First-principles data

SevenNet-0 (machine-learned potential) predicts that La3Ag3In in P-1 has a cell volume V of 397.9 Å³, a number of atoms in the cell of 14 and a volume per atom of 28.42 Å³.
DFT (PBE) predicts that YMgAu in P-62m has a unit cell volume (Z = 3) of 206.5 Å³ and a volume per atom of 22.95 Å³.